Computed values

When Sc4NiIr2 (R-3m, rhombohedral) is calculated with DFT-r2SCAN, the cell volume (hexagonal axes, Z = 3) is 384.1 Å³.

We ran DFT-r2SCAN on Sr2HfSiO6 (Fm-3m, cubic) and found that its cell volume is 463.5 Å³ and its number of formula units Z is 4.

We ran r²SCAN+rVV10 on CaRh2Si2 (I4/mmm) and found that its cell volume is 164.6 Å³ and its number of formula units Z is 2.

When Pd5Ga3 (Pbam, orthorhombic) is calculated with DFT-r2SCAN, the cell volume is 233.0 Å³, the number of formula units Z is 2 and the volume per atom is 14.56 Å³.

We ran PBE+U on SrMn2As2 (P-3m1, trigonal) and found that its cell volume (Z = 1) is 123.6 Å³.

We ran DFT-r2SCAN on Zr2Ti4FeAs2 (Amm2, orthorhombic) and found that its cell volume is 304.3 Å³, its number of formula units Z is 2 and its volume per atom is 16.91 Å³.

We ran r²SCAN+rVV10 on Hf3ZrHg5 (I4mm, tetragonal) and found that its cell volume (18 atoms) is 370.3 Å³.

We ran DFT-PBE on Zn2Ga2O5 (P6_3/mmc, hexagonal) and found that its cell volume (18 atoms) is 205.6 Å³.